r2SCAN predicts that Li hopping between interstitial positions in zincblende aluminum arsenide (singly positive) has a 3D migration barrier of 0.69 eV.

r2SCAN gives Ag3CuY2 (P4mm) a B0 of 83 GPa.

r2SCAN gives GaTlSiO4 (P31c) a main component Vzz of the EFG tensor at Tl of -3.76 ×10²¹ V/m², an EFG asymmetry (Tl) of 0.00, a main component Vzz of the EFG tensor at Ga of 1.64 ×10²¹ V/m², an EFG asymmetry (Ga) of 0.00, a magnitude of e²qQ/h at the Ga site of 6.76 MHz and a highest nuclear quadrupole resonance frequency of gallium of 3.38 MHz.

Boltzmann equation in PET-MAD, on a structure that the potential relaxed and DFT didn't gives In2AgCsTe3Se (C2/c) (temperature: 300) a mean lattice thermal conductivity κL at 300 K (BTE, machine learning potential) of 0.31 W/mK, a κL along the highest-κL direction (BTE, MLIP, 300 K) of 0.37 W/mK, a smallest eigenvalue of κ_lat (ML potential, phonon BTE, T = 300 K) of 0.23 W/mK, a ratio of κL along the most conductive direction to that along the least conductive at 300 K (Boltzmann transport, ML interatomic potential) of 1.57, a κL,avg (300 K, isotopically pure, BTE, MLIP) of 0.31 W/mK and a mean relative phonon linewidth at 300 K (BTE, machine-learning potential) of 5.78 %.

r2SCAN predicts that RhCaSr3O6 (R-3c) has a strontium phonon band centre of 140 cm^-1, a calcium phonon band centre of 252 cm^-1, a rhodium phonon band centre of 255 cm^-1 and an oxygen phonon band centre of 373 cm^-1.

r²SCAN+rVV10 gives ZnCu2Y2(0 1 3) (Immm) a γ_surf of 1.35 J m-2.

r2SCAN predicts that MgBa2Ge2O7 (P-42_1m) has a one-dimensional r.m.s. amplitude of vibration of barium atoms at 298 K of 0.092 Å, a one-dimensional r.m.s. amplitude of vibration of magnesium atoms at 298 K of 0.084 Å, a one-dimensional r.m.s. amplitude of vibration of germanium atoms at 298 K of 0.076 Å and a one-dimensional r.m.s. amplitude of vibration of oxygen atoms at 298 K of 0.102 Å.

r2SCAN predicts that Hf on Al's site next to interstitial H in wurtzite AlN (P63mc) has a metastable (+2/+1) thermodynamic transition level above the valence band edge of 2.68 eV and a metastable (+1/0) thermodynamic transition level above the valence band edge of 0.85 eV.

r2SCAN predicts that RuO2 on AlGaN2(10-10) has a γ_int of -0.58 J m-2.

r²SCAN+rVV10 gives LiBaSb (P63/mmc) an average Bader volume of Li of 4.4 Å3, an average Bader volume of Ba of 30.5 Å3 and an average Bader volume of Sb of 60.0 Å3.

r²SCAN+rVV10 shifted to the HSE06 gap gives Nd(HSeO3)(SeO3)·2H2O (P2_12_12_1) a long-wavelength refractive index of 1.72, an electronic dielectric constant of 2.97, a real part of the complex refractive index at 589 nm of 1.75, a long-wavelength Δn of 0.039, a birefringence (λ = 589 nm) of 0.042 and a Vd of 45.

HSE06 predicts that the (11-20) surface of Ti2Cr2C3N (R-3m) (4.4 Å film) (remark: doubtful: it includes the strain energy of another functional's geometry) has a γ_surf of 2.96 J m-2.

PET-OMat-S (machine-learned potential) predicts that AuNb (Pnma) has a lowest ω_opt(Γ) (< 0 if imaginary) of 27.52 cm^-1.

r2SCAN gives tau-manganese aluminum (600 K) a median free path ℓ of the phonons that carry heat of 9.6 nm, a median vg of heat-carrying phonons of 3.4 km s⁻¹ and a median relaxation time of heat-carrying phonons of 2.9 ps.

r2SCAN predicts that Mg2GaSi (Amm2) has an avg. Im ε_inter for λ from 800 to 2500 nm of 6.9.

r2SCAN gives Ag2RuY5 (Pbam) a mean Bader charge on yttrium atoms of 1.40 e, a mean Bader charge on ruthenium atoms of -2.92 e and a mean Bader charge on silver atoms of -2.03 e.

r2SCAN gives Cu5Ni2La5 (C2/m) an unscreened free-electron (Drude) plasma energy of 2.97 eV, a smallest principal Drude plasma energy ħω_p of 2.44 eV, a ħω of the lowest plasmon of 11.30 eV, a −ε′/ε″ (633 nm) of 0.37, a solar absorptance of an opaque sample of 38 % and a luminous transmittance T_lum for a 10 nm thin film of 29 %.

r²SCAN+U gives FeB4O7 (P2_1/m) (300 K) a lattice component of thermal conductivity (κl) of 11 W/mK, a κL (isotopically pure) of 11 W/mK, a polycrystalline lattice thermal conductivity (100 nm grain size) of 7.7 W/mK, a thermal diffusivity of the lattice of 4.0 mm²/s, a CV/V of 2.74 MJ/(m³ K) and an anharmonic phonon linewidth as a percentage of phonon frequency (weighted by heat capacity) of 1.1.

r²SCAN, from the optical spectrum gives Ni6MnGe (P4/mmm) a conduction-electron plasma energy of 4.63 eV.

r2SCAN predicts that β-ruthenium tetraphosphide (P-1) (300 K) has a cubic anharmonicity of the forces at classical thermal amplitudes as a percentage of the harmonic term of 11, a Γ_4ph as a percentage of Γ_total for heat-carrying phonons of 2 and a wave-like tunneling share of κL in percent of 0.00.

r²SCAN+rVV10 gives AgTeBr (P2_1/m) an electron effective mass along the b axis of 0.14 m_0, an electron effective mass along a direction 13° from [001] of 0.23 m_0 and an electron effective mass at 13° from the normal to the bc plane of 1.6 m_0.

PBEsol predicts that Ba2Zn4Al2SiGe (Amm2) (-1.5% uniaxial strain along [001]) has a calculated VBM–CBM gap of 0.00 eV.

r²SCAN+U gives Ga5MnLa3O14 (P321) an energy above the convex hull of 0.0 meV/atom and a ρ of 5.83 g cm⁻³.

r2SCAN predicts that Ir2CoMo (Cmcm) has a largest on-site spin moment (sphere-integrated) of 1.60 Bohr magnetons.

HSE06 predicts that Al2VTi3C2 (P3m1) has a mean atomic volume of 13.1 Å³/atom.

r2SCAN gives NiBiSe (P2_13) a mean atomic volume of 20.1 Å³/atom.

rVV10 gives Ge2TeSe4S2 (C2) (-3% uniaxial strain along [010], other dimensions held) a lowest ω_opt(Γ) (< 0 if imaginary) of 53.89 cm^-1.

r2SCAN predicts that Ta2Sr3O8 (C2/c) (600 K) has a frequency at which the normalised accumulated lattice thermal conductivity for 100 nm crystallites reaches 50% of 51 cm^-1 and a frequency at which the normalised accumulated lattice thermal conductivity for 100 nm crystallites reaches 90% of 184 cm^-1.

r2SCAN predicts that Pt2Ti5C3 (R-3m) has a ρλ along the worst axis of 17.9 ×10⁻¹⁶ Ω m².

HSE06 with spin–orbit coupling predicts that holes in Ag2HgSnSeS3 (Cm) has a maximum power factor per unit relaxation time (PF/τ) at 300 K of 15 ×10¹⁰ W/(m K² s), a maximum power factor per unit relaxation time (PF/τ) at 600 K of 42 ×10¹⁰ W/(m K² s) and a maximum power factor per unit relaxation time (PF/τ) at 900 K of 65 ×10¹⁰ W/(m K² s).

r²SCAN with spin–orbit coupling gives free carriers (electrons) in BiAgSr (P6_3/mmc) (remark: The undoped crystal's own electrons and holes change the coefficient by 10 μV/K or more up to 10²⁰ per cm³ at 300 K, up to 10²⁰ at 600 K and up to 10²⁰ at 900 K, and the second set's often at heavier doping and lower temperature too. Those values hang on the overlap, and on giving electrons and holes the same relaxation time. r2SCAN can close a real gap) a (S²σ/τ)_max at T = 300 K subject to abs(S) ≥ 100 μV/K of 17 ×10¹⁰ W/(m K² s).

r2SCAN predicts that CuHo3SiS7 (P6_3) (remark: signs depend on the cell's orientation) has a piezoelectric coefficient d14 of -2.0 pC/N, a piezoelectric coefficient d15 of -7.3 pC/N, a piezoelectric coefficient d31 of -13.7 pC/N and a piezoelectric coefficient d33 of 36.3 pC/N.